Computed values

[r2SCAN] PtSi3P2 (P1): effective mass of holes at 43° to the bc-plane normal = 0.19 m_0, hole effective mass at 4° from the b axis = 0.56 m_0, valence-band hole effective mass at an angle of 43° to c = 0.69 m_0
[r2SCAN] ErS (Fm-3m): real part of the dielectric constant at a wavelength of 633 nm = -9.1, imaginary dielectric function ε2(633 nm) = 1.9